Simulation summary

At the r2SCANh level, Ba2Se2O7 in P21/c, No. 14 shows a net magnetic moment of 0.00 μB/atom. At the r2SCAN+rVV10 level, CsCu2Se2 in C2/m shows a net magnetic moment of 0.00 μB/atom.